| crystal | space group | method | distance to the convex hull [meV/atom] | cohesive energy (E<sub>coh</sub>) [eV/atom] | Fermi-level density of states [per eV per atom] | γ<sub>band</sub> [mJ/(mol K²)] | calculated density [g cm⁻³] | formation energy per atom including spin-orbit coupling [eV/atom] |
|---|---|---|---|---|---|---|---|---|
| Al4 Mn1 Pt2 | No. 166 | r2SCAN meta-GGA | 0.0 | 5.02 | 0.24 | 3.92 | 8.53 | -0.880 |